Simulation summary

When BaPdGe$_3$ (space group #63) is calculated with r2SCAN, the colour parameter L* is 78, the redness (a*) is 0.00, the CIELAB yellow-blue coordinate b* is 2 and the CIELAB chroma is 2.

We ran r2SCAN on ordered In$_{0.5}$Ga$_{2.5}$Sn$_2$ (space group #123) and found that its colour parameter L* is 95, its redness (a*) is 0.00, its CIELAB yellow-blue coordinate b* is -1 and its CIELAB chroma is 1.

We ran r2SCAN on ZrCo6Ge6 (space group P6/mmm) and found that its colour parameter L* is 74, its redness (a*) is -1, its CIELAB yellow-blue coordinate b* is 0.00 and its CIELAB chroma is 1.

We ran r2SCAN on TaW$_3$ (space group #65) and found that its colour parameter L* is 79, its redness (a*) is 2, its CIELAB yellow-blue coordinate b* is 3 and its CIELAB chroma is 4.

When Sr$_2$Rh$_4$ZnSb$_3$ (space group #115) is calculated with r2SCAN, the colour parameter L* is 78, the redness (a*) is 1, the CIELAB yellow-blue coordinate b* is 2 and the CIELAB chroma is 3.

We ran r2SCAN on Nb$_5$Si$_2$Sb (space group #140) and found that its colour parameter L* is 76, its redness (a*) is 0.00, its CIELAB yellow-blue coordinate b* is 4 and its CIELAB chroma is 4.

We ran r2SCAN on Mg$_5$Al (space group #189) and found that its colour parameter L* is 96, its redness (a*) is 0.00, its CIELAB yellow-blue coordinate b* is 0.00 and its CIELAB chroma is 0.00.

We ran r2SCAN on FeRh$_4$ZnAl$_2$ (space group #123) and found that its colour parameter L* is 78, its redness (a*) is 0.00, its CIELAB yellow-blue coordinate b* is 1 and its CIELAB chroma is 1.

We ran r2SCAN on Y2VRu3 (space group Cmmm) and found that its colour parameter L* is 82, its redness (a*) is 0.00, its CIELAB yellow-blue coordinate b* is 4 and its CIELAB chroma is 4.

When Ag$_5$Au$_2$Al (space group #55) is calculated with r2SCAN, the colour parameter L* is 92, the redness (a*) is 0.00, the CIELAB yellow-blue coordinate b* is 4 and the CIELAB chroma is 4.

We ran r2SCAN on CaRh$_2$GaSi (space group #107) and found that its colour parameter L* is 76, its redness (a*) is 1, its CIELAB yellow-blue coordinate b* is 3 and its CIELAB chroma is 3.

We ran r2SCAN on Au$_2$AgSn (space group #225) and found that its colour parameter L* is 88, its redness (a*) is -2, its CIELAB yellow-blue coordinate b* is 0.00 and its CIELAB chroma is 2.